Calculated properties

According to r2SCAN+rVV10, amorphous In27.8Ga7.5Si3.9O60.8 (remark: a learned potential made the glass) has a vibrational entropy at 300 K of 2.51 k_B per atom and a zero-point energy of 67.1 meV/atom.
At the PBEsol+DMFT level, Ta3Ir4Ti in P4/mmm shows an electronic heat capacity coefficient γ of 14.304 mJ/(mol K²).
According to r²SCAN, Sc2ZrFeCu2Al3 in Amm2 has an energy above hull of 76 meV/atom, a cohesive energy of 4.50 eV/atom, a states at Fermi level of 0.66 per eV per atom, an unenhanced Sommerfeld coefficient of 14.13 mJ/(mol K²) and a density of 4.95 g/cm³.
According to r²SCAN, Ni7AlGe2 in I4/mmm has an energy above hull of 87 meV/atom, a cohesive energy of 4.64 eV/atom, a states at Fermi level of 0.44 per eV per atom, an unenhanced Sommerfeld coefficient of 10.3 mJ/(mol K²) and a density of 7.90 g/cm³.